DFT results

We ran PBEsol+DMFT on rutile vanadium(IV) oxide (VO2) (+4.5% [001]/[100] shear strain) and found that its Sommerfeld coefficient γ is 20.568 mJ/(mol K²).

We ran DFT-r2SCAN on AuGe$_{13}$Si$_{17}$P (Pm) and found that its energy above the ground-state hull is 44 meV atom⁻¹, its atomization energy per atom is 4.25 eV/atom, its DOS at the Fermi level is 0.08 per eV per atom, its band-structure Sommerfeld coefficient γ$_{band}$ is 5.8 mJ/(mol K²), its crystallographic density D$_{x}$ is 4.05 g/cm^3 and its formation energy E$_{f}$ calculated with spin–orbit coupling (SOC) is 0.019 eV/atom.

When non-crystalline Hf–Nb–O (19.4 at.% Hf, 11.9 at.% Nb and 68.7 at.% O) is calculated with r²SCAN+rVV10 (remark: a learned potential made the glass), the vibrational contribution to the entropy at 300 K is 2.37 k_B per atom and the zero point energy E$_{ZP}$ is 69.8 meV atom⁻¹.

When sodium yttrium orthosilicate (NaYSiO4) (Pnma) is calculated with DFT-r2SCAN, the vib. entropy (50 K) is 5.6 J/(mol K), the vib. entropy (100 K) is 28.0 J/(mol K), the vib. entropy (200 K) is 79.8 J/(mol K), the vib. entropy (298 K) is 125.3 J/(mol K), the vib. entropy (600 K) is 225.4 J/(mol K) and the vib. entropy (1000 K) is 308.7 J/(mol K).

We ran r²SCAN+rVV10 on Ce$_{2}$NiBi$_{4}$ (P-4m2) and found that its energy above the ground-state hull is 0.0 meV atom⁻¹, its atomization energy per atom is 4.08 eV/atom, its DOS at the Fermi level is 0.48 per eV per atom, its band-structure Sommerfeld coefficient γ$_{band}$ is 7.91 mJ/(mol K²), its crystallographic density D$_{x}$ is 9.96 g/cm^3 and its formation energy E$_{f}$ calculated with spin–orbit coupling (SOC) is -0.673 eV/atom.

We ran DFT-r2SCAN on PdPt2Zn4 (I4/mmm) and found that its energy above the ground-state hull is 40 meV atom⁻¹, its atomization energy per atom is 3.59 eV/atom, its DOS at the Fermi level is 0.23 per eV per atom, its band-structure Sommerfeld coefficient γ$_{band}$ is 3.85 mJ/(mol K²), its crystallographic density D$_{x}$ is 11.65 g/cm^3 and its formation energy E$_{f}$ calculated with spin–orbit coupling (SOC) is -0.517 eV/atom.

We ran DFT-r2SCAN on RbBeF$_{3}$ (P2$_{1}$2$_{1}$2$_{1}$) and found that its heat capacity C$_{v}$ at 50 K is 33.5 J/(mol K), its heat capacity C$_{v}$ at 100 K is 56.5 J/(mol K), its heat capacity C$_{v}$ at 200 K is 82.5 J/(mol K), its heat capacity C$_{v}$ at 298 K is 96.5 J/(mol K), its heat capacity C$_{v}$ at 600 K is 115.0 J/(mol K) and its heat capacity C$_{v}$ at 1000 K is 121.0 J/(mol K).

When Y$_{5}$NiS$_{4}$ (C2/m) is calculated with DFT-r2SCAN, the energy above the ground-state hull is 22 meV atom⁻¹, the atomization energy per atom is 5.60 eV/atom, the DOS at the Fermi level is 0.50 per eV per atom, the band-structure Sommerfeld coefficient γ$_{band}$ is 11.7 mJ/(mol K²) and the crystallographic density D$_{x}$ is 4.88 g/cm^3.